With r2SCAN+rVV10, we obtain for CsCeTiS4 (P21/m) a distance to the next valence band of its spin of 0.00 eV and a distance to the valence top of the other spin of 1.36 eV.
With r2SCAN+rVV10, we obtain for CuKAsCl6 (C2) a distance to the next valence band of its spin of 0.02 eV.